Calculated properties

Compound; Symmetry; Theory; Result; lab value
cubic Zn4TeO7; No. 216; HSE; "theoretical lowest direct bandgap 1.67 eV; theoretical density 5.29 g/cm^3; ΔE vs. competing phases 120 meV/atom"; -
orthorhombic K2Be3Te4; No. 21; HSE; theoretical lowest direct bandgap 2.80 eV; -
Li3Lu4AuO8; Pm; HSE; "theoretical lowest direct bandgap 4.37 eV; theoretical density 8.67 g/cm^3"; -
CaCr2Te4; Fd-3m; r²SCAN; theoretical lowest direct bandgap 1.05 eV; -
orthorhombic LiInTiS4; No. 74; HSE; theoretical lowest direct bandgap 1.51 eV; -
NaBF4; I41/a; r2SCAN0; "theoretical lowest direct bandgap 12.08 eV; theoretical density 2.89 g/cm^3"; NaBF4 (orthorhombic, Cmcm): density = 2.47 g/cm³ (293 K)
monoclinic LiBeCl3; No. 12; r2SCAN0; "theoretical lowest direct bandgap 8.61 eV; theoretical density 1.84 g/cm^3; ΔE vs. competing phases 20 meV/atom"; -
orthorhombic VF2; No. 60; r2SCAN+U+rVV10; theoretical lowest direct bandgap 2.77 eV; -